First-principles data

formula & space group & theory & result \\
\hline
Mg$_2$In$_3$ & #166 & LDA & cell volume V (hexagonal axes) 338.4 Å³; number of atoms in the cell 15; volume per atom 22.56 Å³ \\
Ca2MoAgO6 & C2/m & PET-OMat-S (machine-learned potential) & cell volume 271.0 Å³; number of atoms in the cell 20 \\
Dy$_4$Ir$_7$Sn$_6$ & #166 & r²SCAN & cell volume V (hexagonal axes, Z = 3) 1050 Å³; volume per atom 20.58 Å³ \\
FeCo$_4$Pt & #191 & PBEsol & volume of the unit cell (6 atoms) 69.13 Å³ \\
ErS$_2$ & #62 & r²SCAN & cell volume (12 atoms) 246.0 Å³; volume per atom 20.50 Å³ \\
V$_{12}$FePt$_3$ & #47 & r²SCAN & conventional cell volume (Z = 1) 215.2 Å³ \\
Hf$_2$ZrC$_3$ & #65 & PBE & unit cell volume (24 atoms) 305.1 Å³ \\
In$_5$N$_2$P$_2$Sb & #160 & HSE06 & volume of the unit cell (hexagonal axes) 684.2 Å³; number of formula units Z 3; volume per atom 22.81 Å³ \\
C15 HfV2 & Fd-3m & B3LYP & unit cell volume 422.4 Å³; number of atoms in the cell 24 \\
Sr$_2$La$_2$Cr$_3$MoO$_{12}$ & #12 & r²SCAN & volume of the unit cell 474.0 Å³; number of atoms in the cell 40 \\
ScZrPt$_6$ & #194 & r²SCAN & cell volume V 257.0 Å³; number of atoms in the cell 16 \\
KLi$_2$Np$_3$S$_8$ & #160 & r2SCAN+rVV10 & unit-cell volume (hexagonal axes, 42 atoms) 1042 Å³ \\
RhSn$_{11}$Ge$_4$O$_{31}$F & #42 & r²SCAN & volume of the conventional unit cell (Z = 4) 2177 Å³ \\
Sr$_4$CdInSi$_2$ & #25 & r²SCAN & unit cell volume (Z = 1) 255.8 Å³ \\
Zr$_2$Tc$_2$C$_3$ & #12 & PBE0 & cell volume V 175.3 Å³; number of atoms in the cell 14 \\
Lu$_2$Si$_2$O$_7$ & #227 & MACE-MPA-0 (machine-learned potential) & cell volume V 870.5 Å³; number of formula units Z 8 \\
SrMnWO$_6$ & #149 & SCAN+rVV10 & unit-cell volume 118.6 Å³; number of atoms in the cell 9 \\
InAl$_2$N$_3$ & #119 & PET-OMat-S (machine-learned potential) & volume of the unit cell 147.1 Å³; number of atoms in the cell 12; volume per atom 12.26 Å³ \\
MnBr$_2$ & #164 & r2SCAN+U+rVV10 & volume of the unit cell (Z = 1) 80.61 Å³; volume per atom 26.87 Å³ \\
Y$_2$S$_2$BrI & #25 & HSE06+D3(BJ) & unit cell volume 179.4 Å³; number of atoms in the cell 6; volume per atom 29.90 Å³ \\
Ti$_9$S$_{10}$ & #187 & PBE & cell volume (19 atoms) 304.0 Å³ \\
Ba$_3$Si$_2$GeO$_9$ & #166 & HSE06 & unit cell volume (hexagonal axes, Z = 3) 544.3 Å³ \\
Be$_4$Si$_4$SbNAs$_6$ & #1 & PET-OMat-S (machine-learned potential) & cell volume V 292.8 Å³; number of formula units Z 1; volume per atom 18.30 Å³ \\
Cu3(AsO4)2 & P-1 & HSE06 & unit cell volume 160.2 Å³; number of formula units Z 1 \\
InGaAl2O6 & Cm, no. 8 & PBEsol & unit cell volume 216.6 Å³; number of formula units Z 2; volume per atom 10.83 Å³ \\
LiAlBiNbO$_6$ & #6 & MACE-MPA-0+D3(BJ) (machine-learned potential) & volume of the conventional unit cell (Z = 1) 121.9 Å³ \\
K2ThF6 & P-62m & PBEsol & unit cell volume (9 atoms) 141.4 Å³ \\
α-TeO2 & P41212 & HSE06 & unit cell volume 184.3 Å³; number of formula units Z 4 \\
Ca$_2$HfGeO$_6$ & #87 & PBEsol & cell volume 232.4 Å³; number of atoms in the cell 20; volume per atom 11.62 Å³ \\
Pb$_3$Hg$_2$S$_5$ & #12 & r²SCAN & cell volume 500.8 Å³; number of atoms in the cell 20; volume per atom 25.04 Å³ \\
CaNi$_2$O$_4$ & #13 & r²SCAN & cell volume V 156.4 Å³; number of formula units Z 2 \\
SrCaN2H & P-1 & PBEsol & cell volume V 157.3 Å³; number of formula units Z 2; volume per atom 15.73 Å³ \\